Computed values

## silver antimony sulfide (Pnma)
PBEsol results
unit cell volume (16 atoms): 361.9 Å³
volume per atom: 22.62 Å³

## Fe2Pd (I4/mmm)
PBEsol results
unit cell volume: 75.77 Å³
number of formula units Z: 2